Formula, Space group, Case, Method, Result
trigonal Ni2LaBaAs2, "P-3m1, trigonal", -, HSE06, calculated band gap 0.00 eV
Pb3Ti2O7, I4/mmm, holes, HSE06 with spin–orbit coupling, "S (600 K, doping 1e+18 cm⁻³) 604 μV K⁻¹; S (600 K, doping 1e+19 cm⁻³) 406 μV K⁻¹; S (600 K, doping 1e+20 cm⁻³) 210 μV K⁻¹; S (600 K, doping 1e+21 cm⁻³) 61 μV K⁻¹"